Calculated properties

intermetallic Mn2NbAl in Fm-3m, cubic, double counting: fixed, bands: r2scan, kelvin: 600
functional: r2SCAN+DMFT at 600 K with a fixed double counting, paramagnetic
DMFT-calculated electronic gap of the paramagnet: 0.0 eV
largest long-lived local moment along one axis in paramagnetic DMFT: 0.79 μ_B
largest equal-time local moment ⟨m_z²⟩^(1/2) from dynamical mean-field theory (DMFT): 2.02 μ_B

film of hexagonal Ti (0001) on orthorhombic Gd3NbO7 (100)
functional: r2SCAN+rVV10
minimum atom–atom distance between film and substrate: 1.90 angstrom
dipole potential step across the interface: 2.72 eV